At the r²SCAN level, Gd$_{3}$InN (space group Pm$\bar{3}$m) shows a log-log slope of magnetic moment versus volume of 0.11 and an incompressibility K of 85.5 GPa.
At the r²SCAN level, TiTa$_{2}$Te$_{4}$ (space group C2/m) shows a log-log slope of magnetic moment versus volume of 0.79 and an incompressibility K of 70.8 GPa.
At the r²SCAN level, Cu$_{3}$S$_{2}$ (space group P$\bar{4}$2$_{1}$m) shows a log-log slope of magnetic moment versus volume of 1.07 and an incompressibility K of 101 GPa.
At the r²SCAN level, VPdAu$_{2}$ (space group P2$_{1}$/m) shows a log-log slope of magnetic moment versus volume of 1.05 and an incompressibility K of 151 GPa.
At the r²SCAN level, Sr$_{4}$MgAu (space group P2$_{1}$/m) shows a log-log slope of magnetic moment versus volume of 0.26 and an incompressibility K of 17.1 GPa.
According to r²SCAN, cubic Laves phase CaNi$_{2}$ has a log-log slope of magnetic moment versus volume of 4.30 and an incompressibility K of 99.9 GPa.
According to r²SCAN, ordered Mg$_{0.5}$Zn$_{0.5}$Mn$_{2}$S$_{4}$ (space group I$\bar{4}$m2) has a log-log slope of magnetic moment versus volume of 0.39 and an incompressibility K of 77.0 GPa.
According to r²SCAN, Co$_{3}$Ir (space group Pmmn) has a log-log slope of magnetic moment versus volume of 0.68 and an incompressibility K of 246 GPa.
According to r2SCAN+U, AgFeO$_{2}$ (space group C2/c) has a log-log slope of magnetic moment versus volume of 0.06 and an incompressibility K of 143 GPa.
According to r2SCAN+rVV10, C$_{2}$H$_{12}$FeN$_{10}$O$_{6}$ (space group P$\bar{1}$) has a log-log slope of magnetic moment versus volume of -0.28 and an incompressibility K of 17.6 GPa.
According to r²SCAN, La$_{6}$YAl$_{2}$ (space group C2/m) has a log-log slope of magnetic moment versus volume of 1.78 and an incompressibility K of 31.7 GPa.
According to r²SCAN, Ba$_{6}$Ca$_{7}$ (space group R$\bar{3}$m) has a log-log slope of magnetic moment versus volume of -0.01 and an incompressibility K of 12.6 GPa.
At the r²SCAN level, NiPd$_{3}$ (space group Pnnm) shows a log-log slope of magnetic moment versus volume of 0.08 and an incompressibility K of 178 GPa.
According to r²SCAN, HfTi$_{5}$ (space group Immm) has a log-log slope of magnetic moment versus volume of 3.91 and an incompressibility K of 104 GPa.
At the r2SCAN+rVV10 level, CsCr$_{5}$Te$_{8}$ (space group C2/m) shows a log-log slope of magnetic moment versus volume of 0.41 and an incompressibility K of 40.2 GPa.
According to r²SCAN, Mn7Fe (space group Fm-3m) has a log-log slope of magnetic moment versus volume of 0.68 and an incompressibility K of 101 GPa.
According to r²SCAN, Ag3SeF8 (space group C222) has a log-log slope of magnetic moment versus volume of 0.22 and an incompressibility K of 22.7 GPa.
According to r²SCAN, Ce8CoGa3 (space group P63mc) has a log-log slope of magnetic moment versus volume of 2.03 and an incompressibility K of 36.6 GPa.
At the r²SCAN level, Cr4InGaN2 (space group P-6m2) shows a log-log slope of magnetic moment versus volume of 0.92 and an incompressibility K of 137 GPa.
According to r²SCAN, V2CoNiIr2Al2 (space group P-4m2) has a log-log slope of magnetic moment versus volume of 0.80 and an incompressibility K of 224 GPa.
At the r²SCAN level, Al$_{2}$SbO$_{6}$ (space group P4$_{2}$/mnm) shows a log-log slope of magnetic moment versus volume of 0.47 and an incompressibility K of 218 GPa.
At the r²SCAN level, Ti$_{3}$Ir$_{2}$Ga (space group P4/mmm) shows a log-log slope of magnetic moment versus volume of 2.57 and an incompressibility K of 168 GPa.
At the r²SCAN level, TiNiB3 (space group Cmcm) shows a log-log slope of magnetic moment versus volume of 2.26 and an incompressibility K of 257 GPa.
At the r²SCAN level, GdNiGe (space group Pnma) shows a log-log slope of magnetic moment versus volume of 0.02 and an incompressibility K of 104 GPa.